Task: estimate the r2SCAN meta-GGA result for a copper cadmium germanium sulfide(110) slab (I-42m) (top layer a half-occupied layer of Cu, then S, from the bulk band edges).
Answer: surface electron affinity (EA) 4.77 eV

Q: What does r2SCAN+D3(BJ)-ATM give for a calcium silicon nitride(110) slab (I-42d) (5.5 Å thick layer)?
A: The surface electron affinity (EA) is 1.60 eV.

Task: estimate the TASK result for an antimony substitutional on phosphorus in a sheet of AgP2VS6 (1/4 substitution) (remark: not the ground state; doubtful).
Answer: electron affinity (EA) 5.71 eV

Q: What does HSE06 hybrid DFT give for the (11-20) surface of Ga2Al2BAs5 (R3m) (3.9 Å film)?
A: The surface electron affinity (EA) is 3.57 eV.

Q: What does r2SCAN meta-GGA give for the (114) surface of MgCdS2 (P-4m2) (ending in MgCdS2 over MgCdS2, from the bulk band edges)?
A: The surface electron affinity (EA) is 3.97 eV.

Task: estimate the HSE06 hybrid DFT result for a (H3O)Al(H5O2)F5·2H2O(010) slab (Pc) (top layer AlF4, then 6 H, from the bulk band edges).
Answer: surface electron affinity (EA) 1.30 eV

Task: estimate the HSE06 hybrid DFT result for the (100) surface of AgVOF4 (P21/c) (ending in F over AgO, from the bulk band edges).
Answer: surface electron affinity (EA) 4.70 eV

Task: estimate the r2SCAN meta-GGA result for the (001) surface of Cu2O (I41/amd) (ending in Cu over O, from the bulk band edges).
Answer: surface electron affinity (EA) 4.58 eV
Measurements on Cu2O (cuprite, Pn-3m) find a surface electron affinity of 3.1 eV (300 K, approximate).

Q: What does r2SCAN meta-GGA give for the (101) surface of Bi2B8O15 (P-1) (ending in B over half a plane of O, half a plane of B, half a plane of O, O and O, from the bulk band edges)?
A: The surface electron affinity (EA) is 1.74 eV.

Q: What does r2SCAN+rVV10 give for a ScSbTe3(102) slab (Pnma) (top layer Te, then SbTe (out of SbTe3), Te, Sb, Te, Sc, Sc, Te, Sb, 3 Te (out of SbTe3) and Sc, from the bulk band edges)?
A: The surface electron affinity (EA) is 3.93 eV.

Q: What does DFT (PBEsol) give for an ordered Mg0.5Hg0.5Te(100) slab (Pmn2_1) (9.2 Å thick layer)?
A: The surface electron affinity (EA) is 3.95 eV.

Q: What does r2SCAN meta-GGA give for a MgGa2GeN4(101) slab (I-42m) (top layer a half-occupied layer of Mg, then N, from the bulk band edges)?
A: The surface electron affinity (EA) is 2.95 eV.

Task: estimate the r2SCAN+U result for a SrNiRuO6(11-1) slab (C2) (top layer 0.5 O (out of 2 O), then 2 O and Ni, from the bulk band edges).
Answer: surface electron affinity (EA) 5.58 eV

Task: estimate the HSE06 hybrid DFT result for the (11-20) surface of FrZnAs (P-6m2) (4.2 Å film).
Answer: surface electron affinity (EA) 1.52 eV

Task: estimate the HSE06 hybrid DFT result for the (110) surface of PdP2 (C2/c) (ending in half a plane of Pd over P, from the bulk band edges).
Answer: surface electron affinity (EA) 4.19 eV

Task: estimate the DFT (PBEsol) result for an ordered Cs0.4Li0.6At(010) slab (C2/m) (9.6 Å thick layer).
Answer: surface electron affinity (EA) 2.41 eV